Simulation summary

r²SCAN gives crystalline Ti3Ru on amorphous HfO2 with 4.5 O/nm² between them (remark: a learned potential made the glass) a work function of the parted electrode of 4.243 eV and a unrelaxed work of separation of 4.078 J/m².
r²SCAN predicts that Ir3Ni2Sr [P6/mmm] has an elastic constant (C11) of 297 GPa, an elastic constant (C12) of 145 GPa, an elastic constant (C13) of 134 GPa, an elastic constant (C33) of 336 GPa and an elastic constant (C44) of 93.4 GPa.
r²SCAN predicts that Hg3CdS3Te [R3m] has an energy of formation of -0.33 eV per atom.
r2SCAN shifted to the HSE06 gap predicts that TiAc4O4Se4 [C2/m] has a refractive index at 589 nm (at 5° from c) of 2.36, a refractive index at 589 nm (nearly perpendicular to the bc plane) of 2.45 and a refractive index at 589 nm (along b) of 3.09.